First-principles data

Compound & Symmetry & System & Method & Adsorption energy of whole H2 in r2SCAN [eV] \\
\hline
Ni2FeO4 & Fd-3m & (100) surface & DFT-r2SCAN & -0.12 \\